{"compound": "orthorhombic Pt5NiV2", "space_group": "Pbam", "method": "r2SCAN", "magnetic polarization J [T]": 0.23, "spin polarization at EF [%]": 84}
{"compound": "amorphous Ta2O5–HfO2 (75.4 mol% Ta2O5, 24.6 mol% HfO2)", "method": "r2SCAN", "remark": "a learned potential made the glass", "ε(0)": 18.103}
{"compound": "rhombohedral HfSr4O6", "space_group": "R-3c", "system": "free holes", "method": "r2SCAN + SOC", "remark": "The holes are so heavy that they may hop rather than move in bands, which the calculation assumes", "max. power factor/τ (T = 300 K) [×10¹⁰ W/(m K² s)]": 11, "max. power factor/τ (T = 600 K) [×10¹⁰ W/(m K² s)]": 15, "max. power factor/τ (T = 900 K) [×10¹⁰ W/(m K² s)]": 16}
{"compound": "monoclinic As2Sb2Se3Te3", "space_group": "P2/m", "method": "r2SCAN+D3(BJ)", "ΔEf [eV atom⁻¹]": -0.10}